Calculated properties

When Al2 B1 Sb4 Y1 (#156) is calculated with DFT-PBE, the unit cell volume is 236.9 Å³ and the number of atoms in the cell is 8.
We ran HISS on orthorhombic CsPbBr3 (#62) and found that its unit cell volume is 770.6 Å³, its number of atoms in the cell is 20 and its volume per atom is 38.53 Å³.
We ran RPBE on Pt3 Tm1 (#221) and found that its unit cell volume is 69.88 Å³ and its number of formula units Z is 1.
We ran DFT-PBEsol on Au1 Sb1 Te2 (#65) and found that its unit cell volume is 208.9 Å³ and its number of atoms in the cell is 8.
We ran r2SCAN+rVV10 on Pd2 S1 (#74) and found that its unit cell volume (24 atoms) is 395.0 Å³.
We ran TM on WNb6Pd (I4/mmm) and found that its unit cell volume (16 atoms) is 274.7 Å³.
We ran r2SCAN+rVV10 on K3 Nb1 Se4 (#217) and found that its unit cell volume is 501.1 Å³, its number of atoms in the cell is 16 and its volume per atom is 31.32 Å³.
When Mn2 O8 Pb1 Sn2 (#5) is calculated with PBE+U, the unit cell volume (Z = 2) is 418.6 Å³.
When Co1 Nb2 O6 (#136) is calculated with DFT-r2SCAN, the unit cell volume (Z = 2) is 205.0 Å³.
When Ir2 Mg2 P1 (#127) is calculated with HSEsol, the unit cell volume is 156.6 Å³, the number of atoms in the cell is 10 and the volume per atom is 15.66 Å³.
We ran DFT-r2SCAN on Pd1 Se1 (#84) and found that its unit cell volume (Z = 8) is 320.8 Å³.
When Ba2 In1 O1 Sr1 (#123) is calculated with DFT-HSE06, the unit cell volume is 159.5 Å³ and the number of atoms in the cell is 5.